Q: What does r2SCAN+rVV10 give for A15 Cr₃Ge?
A: The cell volume is 93.31 Å³ and the number of atoms in the cell is 8.

Task: estimate the DFT-r2SCAN result for TiAg₂ (space group P4/nmm, no. 129).
Answer: volume of the conventional unit cell 103.0 Å³, number of formula units Z 2 and volume per atom 17.17 Å³